PET-MAD-S 1.6 (machine-learned potential) predicts that monoclinic Rb2 Sn3 Te5 (space group C2/m, No. 12) has a unit cell volume of 783.3 Å³ and a number of atoms in the cell of 20. rMS-RPBEl predicts that trigonal Al2 Ga2 N3 P1 (space group P3m1, No. 156) has a unit cell volume (Z = 1) of 104.1 Å³.